compound & symmetry & system & functional & result \\
\hline
LiMgLaPd2 & #119 & ε_[100] = +0.8%, uniaxial & DFT (r2SCAN) & lowest optical phonon at the zone centre (negative if imaginary) 80.38 cm⁻¹ \\
YScAgZn & F-43m & - & PET-OMAD-S (machine-learned potential) & lowest optical phonon at the zone centre (negative if imaginary) 82.69 cm⁻¹ \\
RbMg4P2As & #123 & ε_[100] = +2.4%, uniaxial & hybrid DFT (HSE06) & lowest optical phonon at the zone centre (negative if imaginary) 21.03 cm⁻¹ \\
Ta5Ru & #12 & - & DFT (r2SCAN) & lowest optical phonon at the zone centre (negative if imaginary) 120.0 cm⁻¹ \\
In3Al2As2Sb3 & Imm2 & - & DFT-PBEsol & lowest optical phonon at the zone centre (negative if imaginary) 34.66 cm⁻¹; mean lattice thermal conductivity at 300 K 8.765 W/(m K); mean lattice thermal conductivity at 300 K with a single isotope of each element 8.808 W/(m K) \\
SrCu2 & #191 & - & DFT-PBEsol & lowest optical phonon at the zone centre (negative if imaginary) 121.0 cm⁻¹; resistivity from phonons at 300 K (in the basal plane) 6.396 μΩ cm; resistivity from phonons at 300 K (along c) 11.65 μΩ cm; electron-phonon coupling constant λ 0.184; electrons' mean free path at 300 K 19.94 nm \\
ZnScS2 & R-3m & - & DFT-PBEsol & lowest optical phonon at the zone centre (negative if imaginary) 94.24 cm⁻¹; resistivity from phonons at 300 K (in the basal plane) 62.81 μΩ cm; resistivity from phonons at 300 K (along c) 50.59 μΩ cm; electron-phonon coupling constant λ 0.501; electrons' mean free path at 300 K 3.426 nm \\
Al4GaP4As & Imm2 & - & GFN1-xTB (tight binding) & lowest optical phonon at the zone centre (negative if imaginary) 66.50 cm⁻¹ \\
Mg3AlB8 & #191 & - & DFT-PBEsol & lowest optical phonon at the zone centre (negative if imaginary) 115.8 cm⁻¹; resistivity from phonons at 300 K (in the basal plane) 4.683 μΩ cm; resistivity from phonons at 300 K (along c) 7.714 μΩ cm; electron-phonon coupling constant λ 0.462; electrons' mean free path at 300 K 27.60 nm \\
ordered Mg0.25Zn0.75O & #215 & - & DFT (r2SCAN) & lowest optical phonon at the zone centre (negative if imaginary) 134.9 cm⁻¹ \\
NbNiCu & I4mm & - & DFT (r2SCAN) & lowest optical phonon at the zone centre (negative if imaginary) 156.7 cm⁻¹ \\
Ca4Sn2TeSe5 & C2/m & - & DFT-PBEsol & lowest optical phonon at the zone centre (negative if imaginary) 55.60 cm⁻¹ \\